r2SCAN+U run on YbFeF6 (R-3) finished: heat of formation = -3.35 eV/atom
DFT (r2SCAN) run on (100)-oriented CdZn4Se5 surface (I-4m2), outermost layer CdZn4Se5, subsurface CdZn4Se5 finished: Cd surface-atom displacement along the outward normal, referenced to the slab center = -0.42 Å
r2SCAN+U shifted to the HSE06 gap run on WO(PO4) (Pna21) finished: refractive index along the a axis at 589 nm = 2.45, nb(589 nm) = 3.09, refractive index along the c axis at 589 nm = 2.80
r2SCAN+U+rVV10 run on AuVCl6 (P-1) finished: mean atomic volume = 27.2 Å^3/atom